First-principles data

Task: estimate the r²SCAN with HSE06 band edges result for a substitutional Ce impurity at the Zn site (Ce_Zn) in hexagonal zinc metatitanate (in the growth that favours it most).
Answer: energy of formation for net charge +2 with the electron chemical potential at the VBM -5.03 eV, energy of formation for net charge +1 with the electron chemical potential at the VBM -2.09 eV and energy of formation for net charge 0 with the electron chemical potential at the VBM 2.47 eV

Q: What does DFT-r2SCAN give for the (111) surface of Mo3 Ta1 (No. 123)?
A: The workfunction is 4.10 eV.

Q: What does DFT-r2SCAN give for LaMgZr2 (P4mm)?
A: The elastic modulus c11 is 100 GPa, the elastic modulus c12 is 16.9 GPa, the elastic modulus c13 is 42.7 GPa, the elastic modulus c33 is 72.3 GPa, the elastic modulus c44 is 38.4 GPa and the elastic modulus c66 is 15.5 GPa.

Task: estimate the DFT-r2SCAN result for Ba1 Ca2 Pt9 (No. 166).
Answer: plasma frequency 3.41 eV, root mean square (RMS) electron velocity on the Fermi surface 4.43 ×10⁵ m/s, ρ0 × λ 20.1 ×10⁻¹⁶ Ω m², lowest plasma frequency ωp 2.14 eV, Drude plasma energy (maximum over directions) 3.89 eV and resistivity–mean free path product along the best axis 15.7 ×10⁻¹⁶ Ω m²

Q: What does DFT-r2SCAN give for rubidium beryllium phosphate (No. 33)?
A: The nearest-neighbour P–O distance is 1.52 Å, the nearest-neighbour Be–O distance is 1.61 Å and the nearest-neighbour Rb–O distance is 2.87 Å.

Task: estimate the r²SCAN+rVV10 result for C₁₆H₂₀N₄O₄ (No. 2).
Answer: ΔE(VB1–VB2) 0.05 eV

Task: estimate the DFT-r2SCAN result for orthorhombic silver indium sulfide (remark: signs depend on the cell's orientation).
Answer: linear electrooptic coefficient r33 (ionic term) -2.22 pm/V, linear electrooptic coefficient r23 (ionic term) 1.48 pm/V, linear electrooptic coefficient r13 (ionic term) 1.33 pm/V, linear electrooptic coefficient r51 (ionic term) 1.17 pm/V and linear electrooptic coefficient r42 (ionic term) 1.07 pm/V

Task: estimate the DFT-r2SCAN result for La3 O24 Y13 (No. 5) (remark: signs depend on the cell's orientation).
Answer: EO coefficient r52 0.00 pm/V and EO coefficient r63 0.00 pm/V

Q: What does DFT-HSE06 give for Pb5 Pt2 (No. 166)?
A: The computed bandgap is 0.00 eV.

Q: What does r²SCAN+U give for Cl6 Li1 Pu1 Tl1 (No. 163)?
A: The ΔEf is -1.87 eV/atom.

Q: What does DFT-r2SCAN give for the (101) surface of magnesium orthoborate (No. 58)?
A: The surface ionization energy is 6.63 eV.

Q: What does r²SCAN with HSE06 band edges give for Ce on Sn's site in SnGe3O8 (Immm) (in the growth that favours it most)?
A: The energy of formation for net charge 0 with the electron chemical potential at the VBM is 2.67 eV.

Task: estimate the r²SCAN+U and HSE06 result for Zn2FeV3O8 (R-3m).
Answer: highest longitudinal-optic (LO) polar mode frequency 689 cm-1

Q: What does r²SCAN with spin–orbit coupling give for p-type conduction in Cu2 Rb1 S4 V1 (No. 40) (remark: The undoped crystal's own electrons and holes change the coefficient by 10 μV/K or more up to 10¹⁸ per cm³ at 900 K, and the second set's often at heavier doping and lower temperature too. Those values hang on the gap, and on giving electrons and holes the same relaxation time. r2SCAN usually makes a gap too narrow)?
A: The Seebeck coefficient (1e+18 cm⁻³ doping, 300 K) is 646 μV K⁻¹, the Seebeck coefficient (1e+19 cm⁻³ doping, 300 K) is 449 μV K⁻¹, the Seebeck coefficient (1e+20 cm⁻³ doping, 300 K) is 264 μV K⁻¹ and the Seebeck coefficient (1e+21 cm⁻³ doping, 300 K) is 130 μV K⁻¹.

Task: estimate the r²SCAN's bands with HSE06's correction to the gap (with spin-orbit coupling) result for Se1 Te1 W1 (No. 164) (temperature: 900, carriers: electrons, doping: 19).
Answer: computed band-gap energy (incl. SOC) 1.11 eV

Task: estimate the DFT-r2SCAN result for As1 O6 Sb1 Sr1 (No. 162) (remark: doubtful).
Answer: directionally averaged hole effective mass (harmonic mean) 4.365 m_0

Task: estimate the DFT-PBEsol result for Co2 Cu1 I1 O6 (No. 146).
Answer: DOS near EF (about ±0.2 eV) 0.808 states/eV per atom, near-EF spin polarization -59.14 % and maximum local spin moment 2.382 Bohr magnetons

Task: estimate the DFT-r2SCAN result for Y3Ga3AlGe2 (P-62m) (remark: metallic, and in good metals electrons carry most of the heat).
Answer: bulk-to-shear modulus ratio 3.29, longitudinal speed of sound 4.27 km s⁻¹, shear wave velocity 1.99 km s⁻¹, average sound velocity 2.24 km s⁻¹, ΘD 244 K and κ_min 0.62 W m-1 K-1

Task: estimate the r²SCAN+rVV10 result for P63/mmc LaSeF(0001) on Pnma Cd2GeAs4(100).
Answer: interfacial work of separation 0.739 J/m2, shortest nearest-neighbour distance across the interface 2.37 Å and interface dipole barrier -0.219 eV

Q: What does r²SCAN with HSE06 band edges give for a substitutional Al impurity at the Ti site (Al_Ti) in silver hexafluorotitanate (No. 136) (remark: further charges may be stable)?
A: The ZPL position for electron capture by a center of charge 0 is 2.53 eV, the reorganization energy for electron capture by the q = 0 defect is 1.11 eV, the average phonon energy ⟨ħω⟩ for electron trapping at a defect of charge 0 is 50 meV, the lower limit on the Huang–Rhys factor for electron capture by a center of charge 0 is 22.2, the classical activation energy for non-radiative electron capture by a centre of charge 0 is 0.46 eV and the luminescence peak if a centre of charge 0 captures an electron radiatively is 1.43 eV.

Q: What does DFT-PBEsol give for Ge1 Si2 Zr2 (No. 15)?
A: The DOS near EF (about ±0.2 eV) is 0.340 states/eV per atom, the polycrystalline shear modulus in the Voigt-Reuss-Hill approximation is 54.04 GPa, the E_VRH is 142.5 GPa, the Poisson's ratio (Voigt–Reuss–Hill average) is 0.319, the isotropic aggregate VP is 5.767 km s⁻¹ and the polycrystalline shear wave velocity is 2.974 km s⁻¹.

Task: estimate the r²SCAN with HSE06 band edges result for a Mo-on-Mg antisite (Mo_Mg) in wolframite-type magnesium molybdate.
Answer: E(+3/+2) - E_VBM 2.33 eV, E_CBM - E(+3/+2) 1.62 eV, E(+2/+1) - E_VBM 2.86 eV, E_CBM - E(+2/+1) 1.09 eV, E(+1/0) - E_VBM 3.86 eV and E_CBM - E(+1/0) 0.08 eV

Q: What does DFT-r2SCAN give for YRuBN (P4/nmm)?
A: The elastic modulus c11 is 298 GPa, the elastic modulus c12 is 170 GPa, the elastic modulus c13 is 140 GPa, the elastic modulus c33 is 401 GPa, the elastic modulus c44 is 98.7 GPa and the elastic modulus c66 is 87.4 GPa.

Q: What does DFT-r2SCAN give for Nb4 S6 Te2 Ti1 (No. 64) (remark: the magnetic order is undecided)?
A: The net magnetization is 0.06 μB/atom.